Crystal  Symmetry  Theory  Result
Rb₄Y₃UTe₈  R-3m  r2SCAN+rVV10  mh (∥ ab) 6.0 mₑ
Ho₃Si₃O₁₀F  P2₁/c  r2SCAN  hole effective mass along [010] 2.9 mₑ; hole eff. mass (11° from [10−1]) 21 mₑ
In₂UBr₄F₂  C2/m  r2SCAN+rVV10  hole effective mass along [010] 9.0 mₑ; hole effective mass at 9° from the normal to the ab plane 43 mₑ
α-PbGe₄O₉  -  r2SCAN  mh (∥ ab) 12 mₑ; c-axis hole mass mh,c 4.9 mₑ
Sr₃ScSb₃  P2₁/c  r2SCAN+rVV10  hole effective mass along [010] 0.93 mₑ; hole eff. mass (11° from [101]) 1.4 mₑ; hole eff. mass (8° from [10−1]) 1.9 mₑ
Cs₃CeY₃Se₈  R-3m  r2SCAN+rVV10  mh (∥ ab) 0.78 mₑ; c-axis hole mass mh,c 12 mₑ
Sr6N3H2Br  P-3m1  r2SCAN  mh (∥ ab) 12 mₑ
Sr₄V₂O₄(Se₂O₅)(SeO₃)₄  Fdd2  r2SCAN  c-axis hole mass mh,c 5.6 mₑ; hole eff. mass (a direction) 8.7 mₑ; hole effective mass along [010] 8.8 mₑ
Tl₄Ta₂Se₁₁  P-1  r2SCAN+rVV10  hole eff. mass (19° from [11−1]) 1.2 mₑ; hole eff. mass (16° from [1−10]) 2.0 mₑ; hole eff. mass (7° from [111]) 5.3 mₑ
LaGeTe3  P21/c  r2SCAN+rVV10  out-of-plane hole effective mass (⊥ ab) 0.45 mₑ; hole effective mass along [010] 0.80 mₑ; hole eff. mass (a direction) 1.9 mₑ
CoGaCrO₄  P4₁22  r2SCAN+U  mh (∥ ab) 5.2 mₑ; c-axis hole mass mh,c 15 mₑ
NaMgAsO₄  I-4  r2SCAN  mh (∥ ab) 11 mₑ; c-axis hole mass mh,c 18 mₑ
CaPdF₄  I-4m2  r2SCAN  mh (∥ ab) 6.0 mₑ; c-axis hole mass mh,c 4.4 mₑ
BiFePaO₅  C2/c  r2SCAN+U  hole effective mass at 15° from the normal to the ab plane 7.6 mₑ; hole effective mass along [010] 10 mₑ; hole eff. mass (15° from a) 30 mₑ
C₁₃H₁₇NO₂Se  P-1  r2SCAN+rVV10  effective hole mass along a direction 14 degrees from the crystallographic b axis 6.1 mₑ; hole eff. mass (15° from [101]) 12 mₑ; hole eff. mass (4° from [10−1]) 44 mₑ
SrEuI4  P2/m  r2SCAN+rVV10  hole effective mass along [010] 15 mₑ